Calculated properties

According to r2SCANh, Sc3RuC4 [Immm] has a volume of the conventional unit cell (Z = 2) of 183.0 Å³.
At the r2SCAN+D4 level, BiO(NO3) [Pcca] shows a unit cell volume of 295.9 Å³, a number of formula units Z of 4 and a volume per atom of 12.33 Å³.
According to BLYP, TaSbO5 [Pm, monoclinic] (remark: doubtful) has a conventional cell volume (Z = 1) of 104.6 Å³.
At the HSE06+D3(BJ) level, W3ZrS6Te2 [Imm2, orthorhombic] shows a volume of the unit cell of 464.3 Å³ and a number of formula units Z of 2.